Computed values

Within DFT (r2SCAN), Pb2ZrF8 (Pnma) is found to have an avg. Bader charge (Pb) of 1.66 e, an avg. Bader charge (Zr) of 2.87 e and an avg. Bader charge (F) of -0.77 e. Within r2SCAN+rVV10, BiTe2Br4 (P-1) is found to have an effective mass of holes at an angle of 16° to [11−1] of 2.5 m_e, an effective mass of holes at an angle of 20° to [011] of 5.3 m_e and an effective mass of holes at an angle of 16° to [1−11] of 7.0 m_e. 4H-SiC (P63mc) (started as P63mc (form 1)) was studied in mBJ, where its theoretical bandgap energy equals 3.2 eV. Measurements on it find a band gap of 3.26 eV (4H, indirect). A neutral Cr vacancy in TiCrIr6 (P4/mmm) (32-atom cell, from the pure elements) was studied in TM (remark: doubtful: it includes the strain energy of another functional's geometry), where its formation energy E_f equals 3.4 eV. SrCaPtAu (Amm2) was studied in DFT (r2SCAN), where its partial DOS of Sr 4d states at EF per eV and Sr atom equals 0.38, its partial DOS of Ca 3d states at EF per eV and Ca atom equals 0.25, its partial DOS of Pt 5d states at EF per eV and Pt atom equals 0.12 and its partial DOS of Au 5d states at EF per eV and Au atom equals 0.030. Within DFT (r2SCAN), Cd3ZnO4 (Pmn21) is found to have an energy separation between the two highest valence bands of 0.00 eV. Within r2SCAN+rVV10, the (010) surface of W3Mo2 (Fmmm) (8.9 Å film) (remark: doubtful: it includes the strain energy of another functional's geometry) is found to have a surface formation energy of 3.7 J/m2. Sr2Rh3PdGa4 (P-4m2) was studied in DFT (r2SCAN), where its modulus of rigidity equals 32.5 GPa, its elastic modulus (E) equals 88.3 GPa, its Poisson ratio (ν) equals 0.36, its D_calc equals 7.56 g/cm3, its bulk modulus of elasticity equals 103 GPa and its universal elastic anisotropy (AU) equals 0.19. Bromine replacing selenium in orthorhombic silicon diselenide was studied in r2SCAN+rVV10 with HSE06 band edges, where its number of unpaired spins in charge state +1 equals 0.00, its number of unpaired spins in charge state 0 equals 1 and its number of unpaired spins in charge state -1 equals 0.00. Sr3Fe2RuO9 (P4/mmm) was studied in r2SCAN+U, where its partial DOS of Sr 4d states at EF per eV and Sr atom equals 0.002, its partial DOS of Fe 3d states at EF per eV and Fe atom equals 0.11, its partial DOS of Ru 4d states at EF per eV and Ru atom equals 0.027 and its partial DOS of O 2p states at EF per eV and O atom equals 0.070. Within r2SCAN+rVV10 shifted to the HSE06 gap, GeH3SCl3 (Cm) is found to have a theoretical energy difference ΔE (absorption onset minus band gap) of 0.02 eV, a photon energy at which the direct absorption coefficient reaches 10 μm⁻¹ of 3.38 eV, a direct absorption coefficient at 589 nm of 0.00 per μm and a theoretical maximum power conversion efficiency of a 0.5 μm thick solar cell from direct absorption of 7.5 %. Within DFT (r2SCAN), Co2ZnGa5 (P42/m) is found to have a plasma frequency of 2.22 eV, a square root of the mean-square Fermi velocity of 3.73 ×10⁵ m/s, an interconnect figure of merit ρλ of 52.1 ×10⁻¹⁶ Ω m², a smallest principal plasma frequency of 2.00 eV, a max. plasma freq. of 2.62 eV and a ρλ along the most favorable axis of 38.1 ×10⁻¹⁶ Ω m². Fe3Ir (P2/m) was studied in DFT (r2SCAN), where its volume magnetization μ0M equals 2.17 T and its spin polarization at the Fermi level equals -13 %. The (20-23) facet of YRh2 (P63/mmc) was studied in DFT (r2SCAN), where its surface formation energy equals 1.9 J/m2. Within DFT (PBEsol), molybdenum replacing chromium (9-fold site) in Cr5B2P (Fmmm) (site fraction 1/20) is found to have a substitutional energy of 0.3 eV. xenon fluoride nitrate (XeNO3F) (P21/c) was studied in r2SCAN+rVV10, where its volume equals 16 Å3/atom.